Calculated properties

formula & symmetry & functional & result \\
\hline
La6PbSn & Fm-3m, no. 225 & r2SCAN & volume of the conventional unit cell 1043 Å³; number of formula units Z 4 \\
MnFe & Cmmm, no. 65 & PET-OMat-S (machine-learned potential) & cell volume V 134.1 Å³; number of atoms in the cell 12 \\
SrSnS3 & Pm-3m, no. 221 & r²SCAN-L & cell volume 125.1 Å³; number of formula units Z 1 \\
ordered Si0.125Ge0.875 & Amm2, no. 38 & LDA & unit-cell volume (16 atoms) 357.3 Å³ \\
TlHgS2 & I222 & optB88-vdW & volume of the unit cell 449.8 Å³; number of atoms in the cell 16; volume per atom 28.11 Å³ \\
Rh3Ga & Fmmm & MACE-MPA-0 (machine-learned potential) & cell volume V 225.9 Å³; number of atoms in the cell 16 \\
HfPdNiAl & F-43m & SCAN & conventional cell volume (Z = 4) 237.9 Å³; volume per atom 14.87 Å³ \\
Mg6Sn5Bi & Immm, no. 71 & r²SCAN+D3(BJ) & unit cell volume (24 atoms) 563.3 Å³; volume per atom 23.47 Å³ \\